At the r2SCAN+rVV10 with HSE06 band edges level, an O-on-As substitution (O(As)) in orthorhombic MgSnAsP (I212121) shows a ZPL for capture of a valence-band hole (initial charge state -1) of 0.91 eV, a lattice reorganization energy λ (h⁺ capture, initial q = -1) of 0.42 eV, a mean phonon energy of the q → q + 1 hole-capture transition with q = -1 of 21 meV, a S (Huang–Rhys, lower bound) for h⁺ capture at q = -1 of 19.4, a classical NMP hole-capture barrier (initial charge state -1) of 0.15 eV and an emission peak energy for radiative hole capture in charge state -1 of 0.49 eV.